First-principles data

Within r2SCAN meta-GGA, RhAsS (space group #29) (at 600 K) is found to have an a-axis lattice thermal conductivity of 13 W m-1 K-1, a lattice contribution to the b-axis thermal conductivity of 12 W m-1 K-1 and a phonon thermal conductivity parallel to c of 14 W m-1 K-1. Within r2SCAN+rVV10, InPSe3S (space group #1) (at 300 K) is found to have a lattice component of thermal conductivity (κl) of 2.3 W m-1 K-1, a lattice thermal conductivity without isotope scattering of 2.3 W m-1 K-1, a lattice thermal conductivity at a grain size of 100 nm of 1.5 W m-1 K-1, a lattice thermal diffusivity (D_lat) of 1.6 mm²/s, a volumetric heat capacity at constant volume of 1.40 MJ/(m³ K) and a heat-capacity-weighted anharmonic linewidth (% of frequency) of 1.4. Within r2SCAN meta-GGA, GaAl3N4 (space group #215) (at 300 K) is found to have a lattice component of thermal conductivity (κl) of 120 W m-1 K-1, a lattice thermal conductivity without isotope scattering of 130 W m-1 K-1, a lattice thermal conductivity at a grain size of 100 nm of 44 W m-1 K-1, a lattice thermal diffusivity (D_lat) of 51 mm²/s, a volumetric heat capacity at constant volume of 2.43 MJ/(m³ K) and a heat-capacity-weighted anharmonic linewidth (% of frequency) of 0.25. Within r2SCAN meta-GGA, Cu (space group Fm-3m) (at 600 K) (remark: metallic, and in good metals electrons carry most of the heat; by r2SCAN, their part is 430 W/(m K) at 300 K; the lattice part leaves out scattering by electrons, so may be too high) is found to have a lattice component of thermal conductivity (κl) of 7.2 W m-1 K-1, a lattice thermal conductivity without isotope scattering of 7.3 W m-1 K-1, a lattice thermal conductivity at a grain size of 100 nm of 6.6 W m-1 K-1, a lattice thermal diffusivity (D_lat) of 2.0 mm²/s, a volumetric heat capacity at constant volume of 3.57 MJ/(m³ K) and a heat-capacity-weighted anharmonic linewidth (% of frequency) of 3.4. MgZnS2 (space group Cm) (at 600 K) was studied in r2SCAN meta-GGA, where its lattice component of thermal conductivity (κl) equals 6.2 W m-1 K-1, its lattice thermal conductivity without isotope scattering equals 6.2 W m-1 K-1, its lattice thermal conductivity at a grain size of 100 nm equals 3.8 W m-1 K-1, its lattice thermal diffusivity (D_lat) equals 3.2 mm²/s, its volumetric heat capacity at constant volume equals 1.90 MJ/(m³ K) and its heat-capacity-weighted anharmonic linewidth (% of frequency) equals 2.7. Within r2SCAN meta-GGA, BaMnAsF (space group #129) (at 300 K) is found to have a lattice component of thermal conductivity (κl) of 6.2 W m-1 K-1, a lattice thermal conductivity without isotope scattering of 6.2 W m-1 K-1, a lattice thermal conductivity at a grain size of 100 nm of 4.0 W m-1 K-1, a lattice thermal diffusivity (D_lat) of 3.4 mm²/s, a volumetric heat capacity at constant volume of 1.79 MJ/(m³ K) and a heat-capacity-weighted anharmonic linewidth (% of frequency) of 1.2. Within r2SCAN meta-GGA, K2LiVO4 (space group C2/m) (at 300 K) is found to have a lattice contribution to the b-axis thermal conductivity of 1.1 W m-1 K-1 and a phonon thermal conductivity parallel to c of 1.1 W m-1 K-1. Within r2SCAN meta-GGA, BiZn2ScO6 (space group #146) (at 300 K) is found to have an a-axis lattice thermal conductivity of 3.4 W m-1 K-1, a lattice contribution to the b-axis thermal conductivity of 3.4 W m-1 K-1 and a phonon thermal conductivity parallel to c of 3.6 W m-1 K-1. Within r2SCAN+rVV10, Rb3BAs2 (space group #15) (at 300 K) is found to have an a-axis lattice thermal conductivity of 0.67 W m-1 K-1, a lattice contribution to the b-axis thermal conductivity of 0.49 W m-1 K-1 and a phonon thermal conductivity parallel to c of 0.68 W m-1 K-1. Ca3BiAs (space group #59) (at 300 K) was studied in r2SCAN+rVV10, where its lattice component of thermal conductivity (κl) equals 0.91 W m-1 K-1, its lattice thermal conductivity without isotope scattering equals 0.92 W m-1 K-1, its lattice thermal conductivity at a grain size of 100 nm equals 0.76 W m-1 K-1, its lattice thermal diffusivity (D_lat) equals 0.69 mm²/s, its volumetric heat capacity at constant volume equals 1.31 MJ/(m³ K) and its heat-capacity-weighted anharmonic linewidth (% of frequency) equals 5.9. WMo3Se4S4 (space group #156) (at 300 K) was studied in r2SCAN+rVV10, where its a-axis lattice thermal conductivity equals 69 W m-1 K-1, its lattice contribution to the b-axis thermal conductivity equals 69 W m-1 K-1 and its phonon thermal conductivity parallel to c equals 1.0 W m-1 K-1. Cr3BO6 (space group #62) (at 300 K) was studied in r2SCAN+U, where its a-axis lattice thermal conductivity equals 34 W m-1 K-1, its lattice contribution to the b-axis thermal conductivity equals 35 W m-1 K-1 and its phonon thermal conductivity parallel to c equals 35 W m-1 K-1. MnHfBr6 (space group #163) (at 300 K) was studied in r2SCAN+U+rVV10, where its a-axis lattice thermal conductivity equals 1.3 W m-1 K-1, its lattice contribution to the b-axis thermal conductivity equals 1.3 W m-1 K-1 and its phonon thermal conductivity parallel to c equals 0.47 W m-1 K-1. Within r2SCAN meta-GGA, Sr2BiInO6 (space group #14) (at 600 K) is found to have a lattice component of thermal conductivity (κl) of 1.9 W m-1 K-1, a lattice thermal conductivity without isotope scattering of 1.9 W m-1 K-1, a lattice thermal conductivity at a grain size of 100 nm of 1.7 W m-1 K-1, a lattice thermal diffusivity (D_lat) of 0.70 mm²/s, a volumetric heat capacity at constant volume of 2.77 MJ/(m³ K) and a heat-capacity-weighted anharmonic linewidth (% of frequency) of 7.8. Within r2SCAN+rVV10, W3MoTe6Se2 (space group P-6m2) (at 600 K) is found to have a lattice component of thermal conductivity (κl) of 11 W m-1 K-1, a lattice thermal conductivity without isotope scattering of 11 W m-1 K-1, a lattice thermal conductivity at a grain size of 100 nm of 6.1 W m-1 K-1, a lattice thermal diffusivity (D_lat) of 6.4 mm²/s, a volumetric heat capacity at constant volume of 1.68 MJ/(m³ K) and a heat-capacity-weighted anharmonic linewidth (% of frequency) of 0.75. Within r2SCAN+rVV10, CdGa2SnAs4 (space group #121) (at 600 K) is found to have a lattice component of thermal conductivity (κl) of 5.1 W m-1 K-1, a lattice thermal conductivity without isotope scattering of 5.1 W m-1 K-1, a lattice thermal conductivity at a grain size of 100 nm of 2.9 W m-1 K-1, a lattice thermal diffusivity (D_lat) of 3.1 mm²/s, a volumetric heat capacity at constant volume of 1.62 MJ/(m³ K) and a heat-capacity-weighted anharmonic linewidth (% of frequency) of 2.2. Within r2SCAN meta-GGA, EuClF (space group P4/nmm) (at 600 K) is found to have a lattice component of thermal conductivity (κl) of 1.5 W m-1 K-1, a lattice thermal conductivity without isotope scattering of 1.5 W m-1 K-1, a lattice thermal conductivity at a grain size of 100 nm of 1.2 W m-1 K-1, a lattice thermal diffusivity (D_lat) of 0.70 mm²/s, a volumetric heat capacity at constant volume of 2.10 MJ/(m³ K) and a heat-capacity-weighted anharmonic linewidth (% of frequency) of 6.0. CdMn2O4 (space group #141) (at 600 K) was studied in r2SCAN+U, where its lattice component of thermal conductivity (κl) equals 4.5 W m-1 K-1, its lattice thermal conductivity without isotope scattering equals 4.5 W m-1 K-1, its lattice thermal conductivity at a grain size of 100 nm equals 3.8 W m-1 K-1, its lattice thermal diffusivity (D_lat) equals 1.4 mm²/s, its volumetric heat capacity at constant volume equals 3.22 MJ/(m³ K) and its heat-capacity-weighted anharmonic linewidth (% of frequency) equals 4.2. Y2NiCoO6 (space group P21/c) (at 600 K) was studied in r2SCAN+U, where its a-axis lattice thermal conductivity equals 3.6 W m-1 K-1, its lattice contribution to the b-axis thermal conductivity equals 3.5 W m-1 K-1 and its phonon thermal conductivity parallel to c equals 4.0 W m-1 K-1. La2Te4SeS (space group #38) (at 300 K) was studied in r2SCAN+rVV10 (remark: metallic, and in good metals electrons carry most of the heat; the lattice part leaves out scattering by electrons, so may be too high), where its lattice component of thermal conductivity (κl) equals 3.3 W m-1 K-1, its lattice thermal conductivity without isotope scattering equals 3.4 W m-1 K-1, its lattice thermal conductivity at a grain size of 100 nm equals 2.8 W m-1 K-1, its lattice thermal diffusivity (D_lat) equals 2.4 mm²/s, its volumetric heat capacity at constant volume equals 1.38 MJ/(m³ K) and its heat-capacity-weighted anharmonic linewidth (% of frequency) equals 1.6. CrTeS4 (space group #10) (at 300 K) was studied in r2SCAN+rVV10, where its lattice component of thermal conductivity (κl) equals 12 W m-1 K-1, its lattice thermal conductivity without isotope scattering equals 13 W m-1 K-1, its lattice thermal conductivity at a grain size of 100 nm equals 7.1 W m-1 K-1, its lattice thermal diffusivity (D_lat) equals 6.9 mm²/s, its volumetric heat capacity at constant volume equals 1.78 MJ/(m³ K) and its heat-capacity-weighted anharmonic linewidth (% of frequency) equals 0.98. TlCuPO4 (space group C2/c) (at 600 K) was studied in r2SCAN meta-GGA, where its lattice component of thermal conductivity (κl) equals 0.76 W m-1 K-1, its lattice thermal conductivity without isotope scattering equals 0.76 W m-1 K-1, its lattice thermal conductivity at a grain size of 100 nm equals 0.74 W m-1 K-1, its lattice thermal diffusivity (D_lat) equals 0.31 mm²/s, its volumetric heat capacity at constant volume equals 2.47 MJ/(m³ K) and its heat-capacity-weighted anharmonic linewidth (% of frequency) equals 7.8. VAs2O7 (space group #4) (at 300 K) was studied in r2SCAN+U, where its a-axis lattice thermal conductivity equals 3.8 W m-1 K-1, its lattice contribution to the b-axis thermal conductivity equals 2.5 W m-1 K-1 and its phonon thermal conductivity parallel to c equals 3.0 W m-1 K-1. Within r2SCAN+rVV10, KDy2Cl7 (space group P21/c) (at 300 K) is found to have a lattice component of thermal conductivity (κl) of 0.54 W m-1 K-1, a lattice thermal conductivity without isotope scattering of 0.54 W m-1 K-1, a lattice thermal conductivity at a grain size of 100 nm of 0.52 W m-1 K-1, a lattice thermal diffusivity (D_lat) of 0.37 mm²/s, a volumetric heat capacity at constant volume of 1.47 MJ/(m³ K) and a heat-capacity-weighted anharmonic linewidth (% of frequency) of 7.5. Within r2SCAN+U, ZnMnF6 (space group #148) (at 300 K) is found to have a lattice component of thermal conductivity (κl) of 5.4 W m-1 K-1, a lattice thermal conductivity without isotope scattering of 5.4 W m-1 K-1, a lattice thermal conductivity at a grain size of 100 nm of 4.0 W m-1 K-1, a lattice thermal diffusivity (D_lat) of 1.9 mm²/s, a volumetric heat capacity at constant volume of 2.86 MJ/(m³ K) and a heat-capacity-weighted anharmonic linewidth (% of frequency) of 3.0. BaGd2Te4 (space group #62) (at 300 K) was studied in r2SCAN+rVV10, where its lattice component of thermal conductivity (κl) equals 1.5 W m-1 K-1, its lattice thermal conductivity without isotope scattering equals 1.5 W m-1 K-1, its lattice thermal conductivity at a grain size of 100 nm equals 1.1 W m-1 K-1, its lattice thermal diffusivity (D_lat) equals 1.3 mm²/s, its volumetric heat capacity at constant volume equals 1.13 MJ/(m³ K) and its heat-capacity-weighted anharmonic linewidth (% of frequency) equals 1.3. Within r2SCAN+rVV10, BiSbTe3 (space group #11) (at 300 K) is found to have a lattice component of thermal conductivity (κl) of 0.76 W m-1 K-1, a lattice thermal conductivity without isotope scattering of 0.76 W m-1 K-1, a lattice thermal conductivity at a grain size of 100 nm of 0.59 W m-1 K-1, a lattice thermal diffusivity (D_lat) of 0.66 mm²/s, a volumetric heat capacity at constant volume of 1.15 MJ/(m³ K) and a heat-capacity-weighted anharmonic linewidth (% of frequency) of 5.4. When BiSbTe3 (R-3m) is measured, the thermal conductivity is 1 W/(m K) (lattice part, p-type). marcasite-type FeSe2 (at 600 K) was studied in r2SCAN meta-GGA, where its a-axis lattice thermal conductivity equals 14 W m-1 K-1, its lattice contribution to the b-axis thermal conductivity equals 12 W m-1 K-1 and its phonon thermal conductivity parallel to c equals 15 W m-1 K-1. CuSO4 (space group #15) (at 600 K) was studied in r2SCAN meta-GGA, where its lattice component of thermal conductivity (κl) equals 2.4 W m-1 K-1, its lattice thermal conductivity without isotope scattering equals 2.4 W m-1 K-1, its lattice thermal conductivity at a grain size of 100 nm equals 2.1 W m-1 K-1, its lattice thermal diffusivity (D_lat) equals 0.87 mm²/s, its volumetric heat capacity at constant volume equals 2.78 MJ/(m³ K) and its heat-capacity-weighted anharmonic linewidth (% of frequency) equals 6.3. Within r2SCAN meta-GGA, Gd3RuO7 (space group #36) (at 300 K) is found to have a lattice component of thermal conductivity (κl) of 2.2 W m-1 K-1, a lattice thermal conductivity without isotope scattering of 2.2 W m-1 K-1, a lattice thermal conductivity at a grain size of 100 nm of 1.8 W m-1 K-1, a lattice thermal diffusivity (D_lat) of 0.87 mm²/s, a volumetric heat capacity at constant volume of 2.52 MJ/(m³ K) and a heat-capacity-weighted anharmonic linewidth (% of frequency) of 4.2. Within r2SCAN+rVV10, BaCa2Se3 (space group #164) (at 300 K) is found to have an a-axis lattice thermal conductivity of 5.2 W m-1 K-1, a lattice contribution to the b-axis thermal conductivity of 5.2 W m-1 K-1 and a phonon thermal conductivity parallel to c of 4.6 W m-1 K-1. Ag2Nb4O11 (space group #9) (at 300 K) was studied in r2SCAN meta-GGA, where its lattice component of thermal conductivity (κl) equals 1.4 W m-1 K-1, its lattice thermal conductivity without isotope scattering equals 1.4 W m-1 K-1, its lattice thermal conductivity at a grain size of 100 nm equals 1.4 W m-1 K-1, its lattice thermal diffusivity (D_lat) equals 0.54 mm²/s, its volumetric heat capacity at constant volume equals 2.64 MJ/(m³ K) and its heat-capacity-weighted anharmonic linewidth (% of frequency) equals 6.3.